According to r²SCAN+rVV10, ZrTe3 (P21/m) (at 300 K) has a heat-carrier mean free path (median) of 37 nm, a median v_g (heat carriers) of 1.8 km s⁻¹ and a thermal-conductivity-weighted median phonon lifetime of 18 ps.
At the r²SCAN level, magnesium palladium oxide (Mg₂PdO₄) (Imma) (temperature: 300 K) shows a heat-carrier mean free path (median) of 140 nm, a median v_g (heat carriers) of 4.0 km s⁻¹ and a thermal-conductivity-weighted median phonon lifetime of 32 ps.
At the r²SCAN level, zircon-type scandium orthoarsenate (I4₁/amd) (temperature: 600 K) shows a heat-carrier mean free path (median) of 11 nm, a median v_g (heat carriers) of 3.7 km s⁻¹ and a thermal-conductivity-weighted median phonon lifetime of 2.2 ps.
According to r²SCAN, TlSc3(BO3)4 (R32) (at 300 K) has a heat-carrier mean free path (median) of 8.3 nm, a median v_g (heat carriers) of 2.9 km s⁻¹ and a thermal-conductivity-weighted median phonon lifetime of 2.9 ps.
At the r²SCAN level, cesium magnesium hydride (Cs₂MgH₄) (I4/mmm) (temperature: 300 K) shows a heat-carrier mean free path (median) of 51 nm, a median v_g (heat carriers) of 1.8 km s⁻¹ and a thermal-conductivity-weighted median phonon lifetime of 26 ps.
At the r²SCAN level, SrScAsH2 (Cmcm) (at 300 K) shows a heat-carrier mean free path (median) of 32 nm, a median v_g (heat carriers) of 2.7 km s⁻¹ and a thermal-conductivity-weighted median phonon lifetime of 13 ps.
At the r²SCAN level, vanadium cobalt gallium antimonide (V₂Co₂GaSb) (I-42d) (temperature: 300 K) shows a heat-carrier mean free path (median) of 80 nm, a median v_g (heat carriers) of 3.1 km s⁻¹ and a thermal-conductivity-weighted median phonon lifetime of 24 ps.
At the r²SCAN level, layered perovskite KLaTiO₄ (temperature: 300 K) shows a heat-carrier mean free path (median) of 14 nm, a median v_g (heat carriers) of 3.1 km s⁻¹ and a thermal-conductivity-weighted median phonon lifetime of 5.0 ps.
At the r²SCAN+rVV10 level, cesium vanadium sulfide (CsVS₂) (C2/c) (temperature: 300 K) shows a heat-carrier mean free path (median) of 9.4 nm, a median v_g (heat carriers) of 2.1 km s⁻¹ and a thermal-conductivity-weighted median phonon lifetime of 3.6 ps.
At the r²SCAN level, Zn2Al2S5 (P21) (at 300 K) shows a heat-carrier mean free path (median) of 210 nm, a median v_g (heat carriers) of 2.8 km s⁻¹ and a thermal-conductivity-weighted median phonon lifetime of 60 ps.
At the r²SCAN level, MgRu2O6 (P-31m) (at 600 K) shows a heat-carrier mean free path (median) of 7.1 nm, a median v_g (heat carriers) of 2.9 km s⁻¹ and a thermal-conductivity-weighted median phonon lifetime of 2.3 ps.
At the r²SCAN+U level, Co1 Mg1 O4 Si1 (Pnma) (temperature: 600 K) shows a heat-carrier mean free path (median) of 9.2 nm, a median v_g (heat carriers) of 3.9 km s⁻¹ and a thermal-conductivity-weighted median phonon lifetime of 2.3 ps.
According to r²SCAN, mercury beryllium sulfide (Hg₃BeS₄) (I-42m) (temperature: 300 K) has a heat-carrier mean free path (median) of 11 nm, a median v_g (heat carriers) of 1.4 km s⁻¹ and a thermal-conductivity-weighted median phonon lifetime of 5.6 ps.
At the r²SCAN+rVV10 level, ditin trisulfide (Sn₂S₃) (P2₁/m) (temperature: 600 K) shows a heat-carrier mean free path (median) of 9.8 nm, a median v_g (heat carriers) of 2.0 km s⁻¹ and a thermal-conductivity-weighted median phonon lifetime of 5.2 ps.
According to r²SCAN, SrCu2O3 (Cmmm) (at 300 K) has a heat-carrier mean free path (median) of 20 nm, a median v_g (heat carriers) of 3.2 km s⁻¹ and a thermal-conductivity-weighted median phonon lifetime of 6.2 ps.
According to r²SCAN+U, MgMnTi2O6 (R3) (at 300 K) has a heat-carrier mean free path (median) of 57 nm, a median v_g (heat carriers) of 4.3 km s⁻¹ and a thermal-conductivity-weighted median phonon lifetime of 10 ps.